* Cu2ZnNiO5 (P-1): r2SCAN+U unit cell volume 178.0 Å³, number of atoms in the cell 18
* Sb2RuFeO6 (C2/m, #12): MACE-MPA-0 (machine-learned potential) cell volume V (20 atoms) 261.9 Å³
* Ga3BAs4 (R3m): PET-OMat-S (machine-learned potential) volume of the conventional unit cell (hexagonal axes) 510.2 Å³, number of formula units Z 3, volume per atom 21.26 Å³
* Cd2PbSe3 (C2/c, #15): PBEsol unit-cell volume (24 atoms) 581.0 Å³
* Nb3C2 (P4/mbm): mBEEF unit cell volume 118.9 Å³, number of atoms in the cell 10
* c-boron nitride: mBEEF volume of the conventional unit cell 46.90 Å³, number of formula units Z 4
* Ca3Li4Si2N6 (C2/m, #12): r2SCAN unit-cell volume 335.1 Å³, number of formula units Z 2
* BaSr3Pd (Pm-3m): AM05 unit cell volume (5 atoms) 210.0 Å³
* CaSrS6 (P-4, #81): AM05 unit-cell volume 166.3 Å³, number of formula units Z 1, volume per atom 20.79 Å³
* Rb2VSeCl5 (I4mm): r2SCAN unit-cell volume 495.7 Å³, number of atoms in the cell 18, volume per atom 27.54 Å³
* Fe2Sr3O4F2 (I4/mmm, #139): r2SCAN cell volume 306.4 Å³, number of formula units Z 2, volume per atom 13.93 Å³
* Ag2Ge3Te4 (C2/m): r2SCAN+rVV10 unit cell volume (18 atoms) 476.1 Å³
* Pd5Co (P-62m, #189): PET-OMat-S (machine-learned potential) cell volume V 88.56 Å³, number of formula units Z 1, volume per atom 14.76 Å³
* AlNi2Pd (P4/mmm, #123): BLYP volume of the unit cell 52.76 Å³, number of atoms in the cell 4
* GeO (Fm-3m): r2SCAN volume of the unit cell 105.9 Å³, number of atoms in the cell 8
* lithium cesium tungstate (I-4, #82): r2SCAN conventional cell volume 288.7 Å³, number of atoms in the cell 14
* magnesium metavanadate (C2/m, #12): MACE-MPA-0 (machine-learned potential) unit-cell volume 256.6 Å³, number of atoms in the cell 18, volume per atom 14.25 Å³
* WK2Br6 (Fm-3m, #225): PBE unit cell volume 1172 Å³, number of formula units Z 4, volume per atom 32.56 Å³
* CoTa (P-6m2, #187): PBEsol volume of the unit cell (Z = 1) 28.17 Å³
* GST-124 (R-3m, #166): PBE volume of the unit cell (hexagonal axes) 647.4 Å³, number of formula units Z 3, volume per atom 30.83 Å³
* Nb3V3As2 (R32): SevenNet-l3i5 (machine-learned potential) conventional cell volume (hexagonal axes, 24 atoms) 370.3 Å³
* Zr2U3C5 (C2/m, #12): r2SCAN unit cell volume (20 atoms) 291.0 Å³, volume per atom 14.55 Å³
* diamond-cubic germanium: LDA unit cell volume (8 atoms) 182.4 Å³
* PtAc2N3 (Immm, #71): r2SCAN+rVV10 unit cell volume 202.1 Å³, number of formula units Z 2, volume per atom 16.84 Å³
* nickel monoboride (Pnma, #62): PBEsol volume of the conventional unit cell 62.97 Å³, number of formula units Z 4
* Sr2CuNiO3Se (P4/nmm): r2SCAN unit-cell volume (16 atoms) 244.4 Å³
* Ca2BO3F (Pnma, #62): r2SCAN unit cell volume 358.4 Å³, number of atoms in the cell 28
* TiZrBi (I4/mmm): r2SCAN+SOC unit cell volume 267.6 Å³, number of formula units Z 4
* Ag2TeBr6 (P-31m, #162): r2SCAN+rVV10 cell volume V 266.1 Å³, number of formula units Z 1
* In7Ag8Cs16BrCl48 (I4/mmm, #139): HSEsol volume of the conventional unit cell (160 atoms) 4538 Å³, volume per atom 28.36 Å³
* Ga2Sr3 (C2/m, #12): r2SCAN+rVV10 cell volume V (20 atoms) 693.2 Å³
* Pt3La4O8 (I4/mmm, #139): HSE06 volume of the unit cell 445.2 Å³, number of formula units Z 2